{"compound": "Ti3Rh5(0 1 0) surface", "space_group": "Pbam", "system": "terminated by TiRh over Rh", "method": "r2SCAN meta-GGA", "vacuum work function [eV]": 3.8}
{"compound": "ScHfRe3Al(0001) surface", "space_group": "P-3m1", "method": "r2SCAN meta-GGA", "vacuum work function [eV]": 3.6}
{"compound": "Y2IrGe6(0 0 1) surface", "space_group": "Cmce", "method": "r2SCAN meta-GGA", "vacuum work function [eV]": 4.8}
{"compound": "C15 Laves phase CeIr2(1 0 0) surface", "system": "terminated by Ce over 2 Ir", "method": "r2SCAN meta-GGA", "vacuum work function [eV]": 2.9}
{"compound": "LiCaZn3Al4", "space_group": "P4/mmm", "system": "(112) surface", "method": "DFT (PBEsol)", "vacuum work function [eV]": 3.8}
{"compound": "TbIr2Si2", "space_group": "I4/mmm", "system": "(001) surface, ending in Tb over Si", "method": "r2SCAN meta-GGA", "vacuum work function [eV]": 2.7}
{"compound": "Ti4Fe5Al", "space_group": "P4/mmm", "system": "(101) surface, ending in TiFe over TiFe and FeAl", "method": "r2SCAN meta-GGA", "vacuum work function [eV]": 3.6}
{"compound": "Zr8C3N2", "space_group": "C2/m", "system": "(001) surface, ending in C over 4 Zr", "method": "r2SCAN meta-GGA", "vacuum work function [eV]": 4.8}
{"compound": "Ho2AlSi2(0 1 1) surface", "space_group": "Immm", "system": "terminated by a half-occupied layer of Al over HoSi", "method": "r2SCAN meta-GGA", "vacuum work function [eV]": 3.9}
{"compound": "CaWB3(1 0 -1) surface", "space_group": "P21/m", "system": "terminated by WB over B", "method": "r2SCAN meta-GGA", "vacuum work function [eV]": 4.8}
{"compound": "Pt7Ag5(0 0 1) surface", "space_group": "C2/m", "system": "6.9 Å thick film", "method": "v2-sregTM", "vacuum work function [eV]": 5.4}
{"compound": "RhNiP(10-10) surface", "space_group": "P-62m", "system": "20.4 Å thick film", "method": "r²SCAN+rVV10", "vacuum work function [eV]": 5.0}